DFT results

When Cd2In2O5 (space group No. 160) is calculated with DFT-r2SCAN, the lattice thermal conductivity along a at 300 K by the Boltzmann equation in r2SCAN is 6.39 W/(m K), the lattice thermal conductivity along b at 300 K by the Boltzmann equation in r2SCAN is 6.39 W/(m K), the lattice thermal conductivity along c at 300 K by the Boltzmann equation in r2SCAN is 4.20 W/(m K), the free path beyond which half of the heat is carried at 300 K by the Boltzmann equation in r2SCAN is 20.2 nm, the mean lattice thermal conductivity with one isotope of each element at 300 K by the Boltzmann equation in r2SCAN is 5.70 W/(m K) and the share of the heat-carrying phonons' scattering that is by four-phonon collisions at 300 K by the Boltzmann equation in r2SCAN is 15.5 %. We ran DFT-HSE06 on interstitial Cr in Dy2O3 (space group Ia-3) (remark: further charges may be stable) and found that its emission width at 300 K (hole capture at charge +2) is 0.81 eV. We ran DFT-r2SCAN on the ZrSi–Si (100) interface, with segregated As and found that its interface energy is 1.48 J/m². We ran DFT-r2SCAN on TaNi2Si3 (space group P-4m2) and found that its density is 7.474 g/cm³, its mean distance to the nearest neighbour is 2.386 Å, its lattice constant a is 3.882 Å, its lattice constant c is 5.640 Å and its mean distance from the Ta site to its 4 nearest neighbours is 2.442 Å. We ran DFT (LDA) on oxygen substituting for nitrogen (O_N) (next to 3 Al and 3 Y) in Y3Sc2Al2N7 (space group No. 12) (1 out of 21) (remark: doubtful) and found that its net spin moment of the cell is 0.005 μB and its largest spin moment on one atom is 0.000 μB. When niccolite (NiAs) is calculated with DFT-r2SCAN, the interband ε2 (3 eV) is 7.0 and the interband ε2 (5 eV) is 9.2. When S on N's site in CaCN2 (space group R-3m) (in the growth that favours it most) is calculated with r2SCAN with HSE06 band edges, the formation energy with Fermi level at valence band top (charge +1) is 1.80 eV, the formation energy with Fermi level at valence band top (charge 0) is 4.46 eV, the formation energy with Fermi level at valence band top (charge -1) is 7.32 eV, the formation energy with Fermi level at valence band top (charge -2) is 12.28 eV and the formation energy with Fermi level at valence band top (charge -3) is 17.71 eV. We ran r2SCAN+SOC on hole carriers in InGaSnO5 (space group No. 10) (remark: The holes are so heavy that they may hop rather than move in bands, which the calculation assumes) and found that its Seebeck coefficient at 300 K (doping 1e+18 per cm³) is 778 μV/K, its Seebeck coefficient at 300 K (doping 1e+19 per cm³) is 579 μV/K, its Seebeck coefficient at 300 K (doping 1e+20 per cm³) is 382 μV/K and its Seebeck coefficient at 300 K (doping 1e+21 per cm³) is 192 μV/K. We ran DFT-r2SCAN on Ca2AuSn3 (space group No. 69) and found that its states at Fermi level with spin-orbit coupling is 0.32 per eV per atom. We ran DFT-r2SCAN on Y3Pa3Ge2Si9 (space group No. 25) and found that its formation energy is -0.60 eV per atom. When Al11.9La11.5Si9.3Zr4.5O62.8 glass is calculated with r2SCAN+rVV10 (remark: a learned potential made the glass), the density is 4.41 g/cm³. When N on O's site in tetragonal BaO2 (space group I4/mmm) is calculated with DFT-HSE06, the transition level below conduction band (+1/0) is 2.58 eV, the transition level above valence band (0/-1) is 2.78 eV and the transition level below conduction band (0/-1) is 1.03 eV.